Calculated properties

compound; symmetry; case; theory; remark; result
Zr3AlC2 MAX phase; P63/mmc; electrons; r²SCAN with spin–orbit coupling; The undoped crystal's own electrons and holes change the coefficient by 10 μV/K or more up to 10²¹ per cm³ at 300 K, up to 10²¹ at 600 K and up to 10²¹ at 900 K, and the second set's often at heavier doping and lower temperature too. Those values, of which some even have their sign reversed, hang on the overlap, and on giving electrons and holes the same relaxation time. r2SCAN can close a real gap. HSE06 gives these bands no gap; "S (300 K, doping 1e+18 cm⁻³) 7 uV/K; S (300 K, doping 1e+19 cm⁻³) 7 uV/K; S (300 K, doping 1e+20 cm⁻³) 7 uV/K"
BaS3Sn; #62; mobile electrons; r²SCAN with spin–orbit coupling; The undoped crystal's own electrons and holes change the coefficient by 10 μV/K or more up to 10¹⁸ per cm³ at 900 K, and the second set's often at heavier doping and lower temperature too. Those values hang on the gap, and on giving electrons and holes the same relaxation time. r2SCAN usually makes a gap too narrow; "S (300 K, doping 1e+18 cm⁻³) -550 uV/K; S (300 K, doping 1e+19 cm⁻³) -353 uV/K; S (300 K, doping 1e+20 cm⁻³) -166 uV/K; S (300 K, doping 1e+21 cm⁻³) -26 uV/K"
FO2Sb; #9; p-type carriers; HSE06 with spin–orbit coupling; The holes are so heavy that they may hop rather than move in bands, which the calculation assumes; "S (300 K, doping 1e+18 cm⁻³) 798 uV/K; S (300 K, doping 1e+19 cm⁻³) 600 uV/K; S (300 K, doping 1e+20 cm⁻³) 402 uV/K; S (300 K, doping 1e+21 cm⁻³) 214 uV/K"
AlScSe3; #40; mobile electrons; r²SCAN with spin–orbit coupling; -; "S (300 K, doping 1e+18 cm⁻³) -592 uV/K; S (300 K, doping 1e+19 cm⁻³) -394 uV/K; S (300 K, doping 1e+20 cm⁻³) -201 uV/K; S (300 K, doping 1e+21 cm⁻³) -78 uV/K"
Cu2HgSe4Si; #31; p-type carriers; r²SCAN with spin–orbit coupling; The undoped crystal's own electrons and holes change the coefficient by 10 μV/K or more up to 10¹⁹ per cm³ at 600 K and up to 10²⁰ at 900 K, and the second set's often at heavier doping and lower temperature too. Those values, of which some even have their sign reversed, hang on the gap, and on giving electrons and holes the same relaxation time. r2SCAN usually makes a gap too narrow. HSE06 gives these bands a gap of 1.01 eV; "S (300 K, doping 1e+18 cm⁻³) 488 uV/K; S (300 K, doping 1e+19 cm⁻³) 301 uV/K; S (300 K, doping 1e+20 cm⁻³) 156 uV/K; S (300 K, doping 1e+21 cm⁻³) 65 uV/K"
GaN3Sr3; #176; mobile electrons; HSE06 with spin–orbit coupling; -; "S (300 K, doping 1e+18 cm⁻³) -320 uV/K; S (300 K, doping 1e+19 cm⁻³) -141 uV/K; S (300 K, doping 1e+20 cm⁻³) -38 uV/K"
BaPd2Se4; #11; p-type carriers; r²SCAN with spin–orbit coupling; The undoped crystal's own electrons and holes change the coefficient by 10 μV/K or more up to 10¹⁸ per cm³ at 600 K and up to 10¹⁹ at 900 K, and the second set's often at heavier doping and lower temperature too. Those values, of which some even have their sign reversed, hang on the gap, and on giving electrons and holes the same relaxation time. r2SCAN usually makes a gap too narrow. HSE06 gives these bands a gap of 1.09 eV; "S (300 K, doping 1e+18 cm⁻³) 569 uV/K; S (300 K, doping 1e+19 cm⁻³) 372 uV/K; S (300 K, doping 1e+20 cm⁻³) 190 uV/K; S (300 K, doping 1e+21 cm⁻³) 88 uV/K"
rutile lead dioxide; -; mobile electrons; r²SCAN with spin–orbit coupling; The undoped crystal's own electrons and holes change the coefficient by 10 μV/K or more up to 10²⁰ per cm³ at 300 K, up to 10²⁰ at 600 K and up to 10²⁰ at 900 K, and the second set's often at heavier doping and lower temperature too. Those values hang on the overlap, and on giving electrons and holes the same relaxation time. r2SCAN can close a real gap; "S (300 K, doping 1e+18 cm⁻³) -25 uV/K; S (300 K, doping 1e+19 cm⁻³) -29 uV/K; S (300 K, doping 1e+20 cm⁻³) -49 uV/K"
spinel zinc thioaluminate; -; mobile electrons; HSE06 with spin–orbit coupling; -; "S (300 K, doping 1e+18 cm⁻³) -470 uV/K; S (300 K, doping 1e+19 cm⁻³) -277 uV/K; S (300 K, doping 1e+20 cm⁻³) -110 uV/K; S (300 K, doping 1e+21 cm⁻³) -33 uV/K"
AgO6Y3; #2; p-type carriers; r²SCAN with spin–orbit coupling; The undoped crystal's own electrons and holes change the coefficient by 10 μV/K or more up to 10¹⁸ per cm³ at 900 K, and the second set's often at heavier doping and lower temperature too. Those values hang on the gap, and on giving electrons and holes the same relaxation time. r2SCAN usually makes a gap too narrow. HSE06 gives these bands a gap of 2.47 eV; "S (300 K, doping 1e+18 cm⁻³) 716 uV/K; S (300 K, doping 1e+19 cm⁻³) 517 uV/K; S (300 K, doping 1e+20 cm⁻³) 318 uV/K; S (300 K, doping 1e+21 cm⁻³) 122 uV/K"
Y3AlC; Pm-3m; electrons; r²SCAN with spin–orbit coupling; The undoped crystal's own electrons and holes change the coefficient by 10 μV/K or more up to 10²⁰ per cm³ at 300 K, up to 10²⁰ at 600 K and up to 10²¹ at 900 K, and the second set's often at heavier doping and lower temperature too. Those values hang on the overlap, and on giving electrons and holes the same relaxation time. r2SCAN can close a real gap. HSE06 gives these bands no gap; "S (300 K, doping 1e+18 cm⁻³) -34 uV/K; S (300 K, doping 1e+19 cm⁻³) -36 uV/K; S (300 K, doping 1e+20 cm⁻³) -47 uV/K; S (300 K, doping 1e+21 cm⁻³) -35 uV/K"
Sr2CdTeO6; P21/c; electrons; r²SCAN with spin–orbit coupling; -; "S (300 K, doping 1e+18 cm⁻³) -380 uV/K; S (300 K, doping 1e+19 cm⁻³) -192 uV/K; S (300 K, doping 1e+20 cm⁻³) -58 uV/K"
BaTiTeO6; P312; holes; r²SCAN with spin–orbit coupling; -; "S (300 K, doping 1e+18 cm⁻³) 694 uV/K; S (300 K, doping 1e+19 cm⁻³) 496 uV/K; S (300 K, doping 1e+20 cm⁻³) 306 uV/K; S (300 K, doping 1e+21 cm⁻³) 144 uV/K"
N2TeTh2; #139; mobile electrons; HSE06 with spin–orbit coupling; -; "S (300 K, doping 1e+18 cm⁻³) -708 uV/K; S (300 K, doping 1e+19 cm⁻³) -509 uV/K; S (300 K, doping 1e+20 cm⁻³) -313 uV/K; S (300 K, doping 1e+21 cm⁻³) -125 uV/K"
double perovskite Ba2NaO6Re; -; p-type carriers; r²SCAN with spin–orbit coupling; -; "S (300 K, doping 1e+18 cm⁻³) 776 uV/K; S (300 K, doping 1e+19 cm⁻³) 578 uV/K; S (300 K, doping 1e+20 cm⁻³) 381 uV/K; S (300 K, doping 1e+21 cm⁻³) 190 uV/K"
B20 GeRu; -; mobile electrons; HSE06 with spin–orbit coupling; -; "S (300 K, doping 1e+18 cm⁻³) -768 uV/K; S (300 K, doping 1e+19 cm⁻³) -570 uV/K; S (300 K, doping 1e+20 cm⁻³) -372 uV/K; S (300 K, doping 1e+21 cm⁻³) -176 uV/K"